Simulation summary

r²SCAN with HSE06 band edges predicts that F(O) in trigonal SrGeTeO₆ [P312] (under the most favorable growth conditions for the defect) has a defect formation energy E^f for a mid-gap Fermi level of 0.60 eV.
r²SCAN+rVV10 with HSE06 band edges predicts that Vac(F) in trigonal SbSeF [P3m1] (under the most favorable growth conditions for the defect) (remark: The perfect crystal gains by a distortion that a defect or a carrier set off in another calculation, so it is probably unstable at 0 K, and these numbers are for the undistorted form) has a defect formation energy E^f for a mid-gap Fermi level of -0.51 eV.